Simulation summary

According to PBEsol+DMFT, TiSi3C4 (space group P3m1) (+0.8% uniaxial strain along [1-100]) has a largest lasting magnetic moment of any d shell in the paramagnetic regime of 0.013 μ_B and a largest instantaneous d-electron local moment of 1.468 μ_B.

According to r²SCAN+U, PbCu3V2O8Cl2 (space group Ibam) has an abs(m_spin) on Cu (SOC) of 0.71 μ_B.

According to r²SCAN+U, Mg4NiO5 (space group I4/mmm) (temperature: 300) has a r2SCAN+U BTE 4ph share of heat-carrying phonon scattering at room temperature of 6.3 %, a r2SCAN+U BTE phonon MFP at 50% thermal conductivity accumulation at room temperature of 79.0 nm and a relative increase in r²SCAN+U κ_ph at room temperature with isotope scattering switched off of 6.7 %.

At the r²SCAN+U level, RbRa2Ni2F9 (space group R3m) (at 300 K) shows a cubic force at classical thermal amplitudes (% of harmonic) of 23, a four-phonon scattering as a percentage of all scattering of heat-carrying phonons of 10 and a percent of lattice heat conduction due to interband phonon tunneling of 20.

At the r²SCAN+rVV10 level, amorphous ZrO2-La2O3-Y2O3 (19 mol% La2O3 and 17 mol% Y2O3, balance ZrO2) (remark: a learned potential made the glass; this method failed its lab check; its conductivities tend to be low) shows a k_AF (T = 300 K) of 0.852 W/(m K) and a thermal diffusivity coefficient at room temperature of 0.364 mm²/s.

According to HSE06, LiAlPo2 (space group I-42d) has a theoretical VBM–CBM gap of 2.05 eV.

At the r²SCAN+rVV10 level, YSb3Te6 (space group P21/m) shows a mean atomic volume of 33.3 Å³ per atom.

According to r²SCAN+rVV10, AuBiSb2 (space group C2/m) has a formation energy from the elements of 0.01 eV per atom.

At the r2SCAN level, MgCoSi (space group P4/nmm) shows a zz component of the Mg electric-field-gradient tensor in its principal axis system of -1.06 ×10²¹ V/m², a quadrupole asymmetry parameter for magnesium of 0.00, a magnitude of C_Q(Mg) of 5.10 MHz, a highest pure quadrupole resonance frequency of magnesium of 1.53 MHz, a zz component of the Co electric-field-gradient tensor in its principal axis system of -2.39 ×10²¹ V/m² and a quadrupole asymmetry parameter for cobalt of 0.00.

According to PBEsol, K2In (space group P6/mmm) has a mean atomic volume of 39.0 Å³ per atom.

According to r²SCAN+rVV10, amorphous Hf0.8Si0.2O0.84N0.77 (remark: a learned potential made the glass) has an average Born effective charge of Hf of 4.86 e, an average Born effective charge of N of -3.07 e, an average Born effective charge of O of -2.59 e and an average Born effective charge of Si of 3.49 e.

According to r2SCAN, RuAl2Si (space group P42/mnm) has a mean atomic volume of 16.7 Å³ per atom.

At the PBEsol level, the (001) surface of Ir2Rh (space group I4/mmm) (11.4 Å film) shows a density of states within about 0.2 eV of the Fermi energy of 1.157 states/eV per atom.

According to r²SCAN+rVV10, Ca5In2Sb6 (space group Pbam) (remark: without LO-TO splitting) has a top zone-centre optical mode of 222 1/cm.

At the r²SCAN+D3(BJ) level, Cs3H2F (space group Immm) (remark: doubtful) shows a directionally averaged hole effective mass (harmonic mean) of 1.200 mₑ.

According to PBEsol with spin–orbit coupling, V2WMo2 (space group R-3m) has a temperature coefficient of resistivity at room temperature of 0.39 % per K, a ρ(77 K) of 0.66 μΩ cm, a 8 nm wire resistivity at room temperature along the best of three axes of 16 μΩ cm, a current-weighted average electron MFP ⟨ℓ⟩ at room temperature of 13 nm, a Drude lifetime τ_D at room temperature of 19 fs and a Wiedemann–Franz electronic thermal conductivity at room temperature of 110 W/(m K).

According to r²SCAN+rVV10, C12H6HgI2N2O2 (space group Cc) has a per-atom electron population of the occupied N(2p) states of 3.5, a band center ε_2p − E_VBM of occupied N states of -4.69 eV, a per-atom electron population of the occupied H(1s) states of 0.7, a band center ε_1s − E_VBM of occupied H states of -6.13 eV, a per-atom electron population of the occupied I(5p) states of 5.5 and a band center ε_5p − E_VBM of occupied I states of -0.89 eV.

According to r2SCAN, V2O5 (space group P-1) has a single-crystal elastic constant C24 of -9.2 GPa, a single-crystal elastic constant C25 of 3.1 GPa, a single-crystal elastic constant C26 of -18.6 GPa, a single-crystal elastic constant C34 of -6.3 GPa, a single-crystal elastic constant C35 of -10.3 GPa and a single-crystal elastic constant C36 of -18.0 GPa.

According to r²SCAN+rVV10, C18H8N2 (space group P21/c) has a single-crystal elastic constant C46 of 9.1 GPa.

At the r2SCAN level, La3Pd8Zn (space group R3m) shows a D(E_F) of 0.38 per eV per atom.

According to PBEsol, VMnFeMg (space group F-43m) (remark: doubtful) has a formation energy from the elements of 0.17 eV per atom.

According to r2SCAN, the (001) face of Ba3Al2Si2 (space group Immm) (terminated by Ba over Si) has a work function Φ of 1.65 eV.

According to r2SCAN, LaCu2AlSn (space group P4/nmm) has an optical absorption per unit volume of a small spherical particle in water between 400 and 700 nm of 18 μm²/μm³ and an optical absorption per unit volume of a small spherical particle in water between 700 and 1350 nm of 7.7 μm²/μm³.

At the r2SCAN level, amorphous Pd40Cu20Ni20P20 (remark: a learned potential made the glass; this method failed its lab check) shows a total thermal conductivity κ at room temperature of 5.59 W/(m K), an electronic part of the thermal conductivity (κ_el) at room temperature of 4.98 W/(m K) and a phononic thermal conductivity k_ph at room temperature of 0.61 W/(m K).